Calculated properties

[r2SCAN+U] Mg₃FeO₄ (space group R3̄m, rhombohedral): mass per unit volume = 4.20 g cm⁻³, decomposition energy ΔE_d (compound minus competing phases) = 11 meV atom⁻¹
[r2SCAN meta-GGA] Th₃O₄Se₂ (space group I4/mmm, tetragonal): mass per unit volume = 9.57 g cm⁻³, decomposition energy ΔE_d (compound minus competing phases) = 4 meV atom⁻¹, cohesive energy per atom = 7.33 eV/atom
[optB86b-vdW] IrTeBr (space group C2/m, monoclinic): mass per unit volume = 8.80 g cm⁻³
[r2SCAN meta-GGA] HgAl2(PO4)2 (space group I-42m): mass per unit volume = 2.97 g cm⁻³, decomposition energy ΔE_d (compound minus competing phases) = 44 meV atom⁻¹, cohesive energy per atom = 5.45 eV/atom
[r2SCAN meta-GGA] Hf₂S (space group P3̄m1, trigonal): mass per unit volume = 11.15 g cm⁻³, decomposition energy ΔE_d (compound minus competing phases) = 30 meV atom⁻¹, cohesive energy per atom = 6.37 eV/atom, D(E_F) = 0.24 per eV per atom [experimental value: Hf2S (P63/mmc): density 11 g/cm³ (x-ray)]
[r2SCAN+U] gamma-MnO(OH) (space group P21/c): mass per unit volume = 4.28 g cm⁻³, decomposition energy ΔE_d (compound minus competing phases) = -18 meV atom⁻¹ [experimental value: density 4.3 g/cm³ (manganite (γ))]
[r2SCAN+D4] SiOS (space group Cmc21): mass per unit volume = 2.30 g cm⁻³, decomposition energy ΔE_d (compound minus competing phases) = 39 meV atom⁻¹
[r2SCAN+rVV10] Cs₂NaLuF₆ (space group Fm3̄m, cubic): mass per unit volume = 5.45 g cm⁻³, decomposition energy ΔE_d (compound minus competing phases) = -44 meV atom⁻¹
[r2SCAN+rVV10] β1-K₂ThF₆: mass per unit volume = 5.06 g cm⁻³, decomposition energy ΔE_d (compound minus competing phases) = -34 meV atom⁻¹, cohesive energy per atom = 5.43 eV/atom [experimental value: density 4910 kg/m³, or 4.91 g/cm³ (hexagonal)]
[r2SCAN meta-GGA] K2Zn3SiAs4 (space group C222): mass per unit volume = 4.28 g cm⁻³, decomposition energy ΔE_d (compound minus competing phases) = 30 meV atom⁻¹, cohesive energy per atom = 2.67 eV/atom
[DFT (PBEsol)] Li₄MgSb (space group P6/mmm, hexagonal): mass per unit volume = 2.62 g cm⁻³, D(E_F) = 0.18 per eV per atom
[r2SCAN+U] Cr₂Te₄O₁₁ (space group P2₁/c, monoclinic): mass per unit volume = 5.10 g cm⁻³, decomposition energy ΔE_d (compound minus competing phases) = -3 meV atom⁻¹
[r2SCAN meta-GGA] NaGaTi2O6 (space group Pmm2): mass per unit volume = 3.71 g cm⁻³, decomposition energy ΔE_d (compound minus competing phases) = 53 meV atom⁻¹, cohesive energy per atom = 5.82 eV/atom
[r2SCAN+D4] Y2HfO4Cl2 (space group I4/mmm): mass per unit volume = 5.94 g cm⁻³, decomposition energy ΔE_d (compound minus competing phases) = 62 meV atom⁻¹
[r2SCAN meta-GGA] CsNiTaSe₃ (space group Cmcm, orthorhombic), treated as non-magnetic: mass per unit volume = 6.85 g cm⁻³, cohesive energy per atom = 4.40 eV/atom, D(E_F) = 0.26 per eV per atom
[DFT (PBEsol)] SrMg₃Zn (space group P4/nmm, tetragonal): mass per unit volume = 2.96 g cm⁻³, D(E_F) = 0.47 per eV per atom
[r2SCAN meta-GGA] Ta₃Mn₈Al (space group P1, triclinic): mass per unit volume = 10.16 g cm⁻³, cohesive energy per atom = 4.51 eV/atom
[r2SCAN+rVV10] Zn₅(ClO₄)(NO₃)₉ (space group P1, triclinic): mass per unit volume = 2.90 g cm⁻³, decomposition energy ΔE_d (compound minus competing phases) = 49 meV atom⁻¹, cohesive energy per atom = 3.64 eV/atom
[r2SCAN meta-GGA] hexagonal BaTiS₃ (space group P6₃/mmc, hexagonal): mass per unit volume = 4.02 g cm⁻³, decomposition energy ΔE_d (compound minus competing phases) = 13 meV atom⁻¹, cohesive energy per atom = 5.05 eV/atom, D(E_F) = 0.05 per eV per atom
[r2SCAN meta-GGA] Ce4AuN4Br3 (space group Amm2): mass per unit volume = 7.21 g cm⁻³, cohesive energy per atom = 5.27 eV/atom
[r2SCAN+rVV10] LuIrGe (space group Pnma): mass per unit volume = 13.85 g cm⁻³, decomposition energy ΔE_d (compound minus competing phases) = -47 meV atom⁻¹, cohesive energy per atom = 6.44 eV/atom, D(E_F) = 0.27 per eV per atom
[r2SCAN meta-GGA] Li₂ZnSn₅ (space group I4̄2d, tetragonal): mass per unit volume = 5.16 g cm⁻³, decomposition energy ΔE_d (compound minus competing phases) = 86 meV atom⁻¹, cohesive energy per atom = 2.73 eV/atom
[DFT (PBEsol)] Heusler ScPd₂Al (space group Fm3̄m, cubic): mass per unit volume = 7.55 g cm⁻³, D(E_F) = 0.48 per eV per atom
[r2SCAN+rVV10] double perovskite Cs₂BiCuCl₆: mass per unit volume = 4.42 g cm⁻³, cohesive energy per atom = 3.24 eV/atom
[r2SCAN meta-GGA] Sr₂Ti₂O₅ (space group P4/mmm, tetragonal): mass per unit volume = 4.90 g cm⁻³, decomposition energy ΔE_d (compound minus competing phases) = 33 meV atom⁻¹, cohesive energy per atom = 6.22 eV/atom, D(E_F) = 0.27 per eV per atom
[r2SCAN+rVV10] LaB2C2 (space group P4/mbm): mass per unit volume = 5.31 g cm⁻³, decomposition energy ΔE_d (compound minus competing phases) = -111 meV atom⁻¹, cohesive energy per atom = 6.99 eV/atom, D(E_F) = 0.18 per eV per atom
[r2SCAN meta-GGA] LiSrCa3C6N3 (space group R3m): mass per unit volume = 2.90 g cm⁻³, cohesive energy per atom = 5.57 eV/atom
[r2SCAN meta-GGA] B₂PN (space group I4̄2d, tetragonal): mass per unit volume = 3.21 g cm⁻³, decomposition energy ΔE_d (compound minus competing phases) = 470 meV atom⁻¹, cohesive energy per atom = 5.60 eV/atom
[r2SCAN meta-GGA] ScN6 (space group P63/m): mass per unit volume = 2.10 g cm⁻³, decomposition energy ΔE_d (compound minus competing phases) = 508 meV atom⁻¹, cohesive energy per atom = 4.81 eV/atom, D(E_F) = 0.49 per eV per atom
[r2SCAN+U] Ca₄FeO₅ (space group Cm, monoclinic): mass per unit volume = 3.79 g cm⁻³, decomposition energy ΔE_d (compound minus competing phases) = 32 meV atom⁻¹
[r2SCAN meta-GGA] Tl₂CdSnTe₄ (space group I4̄2m, tetragonal): mass per unit volume = 7.03 g cm⁻³, decomposition energy ΔE_d (compound minus competing phases) = -8 meV atom⁻¹, cohesive energy per atom = 2.59 eV/atom
[r2SCAN+rVV10] Li₅NBr₂ (space group P4/mmm, tetragonal): mass per unit volume = 2.18 g cm⁻³, decomposition energy ΔE_d (compound minus competing phases) = 149 meV atom⁻¹, cohesive energy per atom = 2.95 eV/atom